Simulation summary

Task: estimate the r²SCAN+rVV10 result for the Ca-Pd-Bi compound Ca6PdBi2 (#189).
Answer: calculated density 4.59 g cm⁻³

Q: What does r2SCAN give for K2Hf4Mo3Si3O24 (C2)?
A: The calculated density is 4.31 g cm⁻³, the decomposition energy (negative if stable) is 74 meV atom⁻¹ and the crystal binding energy relative to isolated atoms is 6.40 eV per atom.

Q: What does r2SCAN give for silver tin telluride (AgSn2Te3) (#164)?
A: The calculated density is 6.91 g cm⁻³, the decomposition energy (negative if stable) is 11 meV atom⁻¹, the crystal binding energy relative to isolated atoms is 2.91 eV per atom and the DOS at the Fermi level is 0.41 per eV per atom.

Task: estimate the r²SCAN+rVV10 result for a-Zn0.33In0.29Ga0.28Si0.1O1.38 (remark: a learned potential made the glass).
Answer: mass density (ρ) 5.614 g cm⁻³, modulus of elasticity 100.720 GPa, average cation CN 4.708, bond length averaged over all bonds 1.992 Å and energy of formation ΔEf -1.930 eV per atom

Q: What does r2SCAN give for B3C3N2 (#187)?
A: The calculated density is 2.05 g cm⁻³, the decomposition energy (negative if stable) is 121 meV atom⁻¹ and the crystal binding energy relative to isolated atoms is 6.95 eV per atom.

Q: What does r2SCAN give for cobalt tungsten antimonide (CoWSb2) (#194)?
A: The calculated density is 11.02 g cm⁻³, the average nearest-neighbor distance is 2.584 Å, the cell parameter a is 3.739 Å, the c-axis lattice parameter is 12.11 Å and the ⟨d⟩ from the Sb site to its 6 NNs is 2.641 Å.

Q: What does r2SCAN give for KGe2H3O5 (#1)?
A: The calculated density is 2.726 g cm⁻³, the average nearest-neighbor distance is 1.425 Å, the cell parameter a is 3.109 Å, the b is 6.234 Å, the c-axis lattice parameter is 8.432 Å and the ⟨d⟩ from the K site to its 4 NNs is 2.635 Å.

Task: estimate the r²SCAN+rVV10 result for mercury cadmium indium selenide (HgCdIn4Se8) (#216).
Answer: calculated density 6.30 g cm⁻³, decomposition energy (negative if stable) 5 meV atom⁻¹ and crystal binding energy relative to isolated atoms 3.09 eV per atom